Formula & Space group & Theory & Result \\
\hline
Lu3Al5C6 & P3m1 & r2SCAN+D3 & cell volume V (Z = 1) 174.9 Å³; volume per atom 12.49 Å³ \\
Fe2RuNiB2 & Fmm2 & PET-OMat-S (machine-learned potential) & cell volume V 231.7 Å³; number of atoms in the cell 24 \\
orthorhombic OsB2 & - & r2SCAN & cell volume V 54.87 Å³; number of formula units Z 2 \\
IrTa2O7 & P21/c & r2SCAN+rVV10 & cell volume V (80 atoms) 908.8 Å³ \\
TlC4O2F2 & P-1 & r2SCAN & cell volume V 243.2 Å³; number of formula units Z 2 \\
Pb2InVO6 & Pmm2 & LDA & cell volume V (Z = 1) 139.9 Å³ \\
NaInCl3 & P-31m & r2SCAN+rVV10 & cell volume V (10 atoms) 307.3 Å³ \\
ZrNiSi4 & R-3m & LDA & cell volume V (hexagonal axes, 18 atoms) 271.9 Å³ \\
B2SO6 & P21/c & r2SCAN+rVV10 & cell volume V 388.1 Å³; number of atoms in the cell 36; volume per atom 10.78 Å³ \\
PbPt2Al4O11 & P63mc & r2SCAN & cell volume V (Z = 2) 372.2 Å³; volume per atom 10.34 Å³ \\
Sn3C2Ge & Imm2 & MACE-MPA-0 (machine-learned potential) & cell volume V 240.2 Å³; number of formula units Z 2 \\
Ba2AuSe & Pmmn & r2SCAN+rVV10 & cell volume V (Z = 2) 289.0 Å³ \\
Al5As2Sb3 & R3m & PBEsol & cell volume V (hexagonal axes) 801.1 Å³; number of formula units Z 3; volume per atom 26.70 Å³ \\
Cr2MoO6 & P-421m & r2SCAN+U & cell volume V 184.1 Å³; number of atoms in the cell 18 \\
YNiPb & Pnma & r2SCAN & cell volume V (Z = 4) 253.2 Å³; volume per atom 21.10 Å³ \\
MgTe & Fm-3m & PBEsol+SOC & cell volume V (Z = 4) 206.1 Å³; volume per atom 25.77 Å³ \\